First-principles data

Compound; Symmetry; Method; Result
Na3InS3; C2/c; r2SCAN+rVV10; "hole effective mass perpendicular to the bc plane 1.4 m_e; mh* along c 3.5 m_e; hole effective mass along [010] 5.1 m_e"
TlNbTeO6; Ima2; r²SCAN; "mh* along c 1.5 m_e; hole effective mass along [010] 4.9 m_e; hole effective mass along [100] 8.7 m_e"
CoAl2TeO8; Cmmm; r2SCAN+U; "hole effective mass along [010] 1.4 m_e; hole effective mass along [100] 1.6 m_e; mh* along c 1.8 m_e"
tetragonal CuInSiSe4; I-4, tetragonal; r2SCAN+rVV10; "hole effective mass in the ab plane 0.95 m_e; mh* along c 1.1 m_e"
hexagonal CsGa3(SeO3)2F6; P6_3mc, hexagonal; r²SCAN; hole effective mass in the ab plane 11 m_e
triclinic C10H9ClO2; P-1, triclinic; r2SCAN+rVV10; "mh* at 10° from [101] 1.6 m_e; mh* at 16° from [1−1−1] 9.0 m_e; hole effective mass at 19° from the normal to the ac plane 33 m_e"
monoclinic Rb2Li2SnO4; C2/m, monoclinic; r²SCAN; "mh at 8° to [100] 1.4 m_e; hole effective mass along [010] 4.0 m_e; m* of holes at 8° from the normal to (001) 4.4 m_e"
rhombohedral MgS; R3m, rhombohedral; r²SCAN; "hole effective mass in the ab plane 3.3 m_e; mh* along c 0.80 m_e"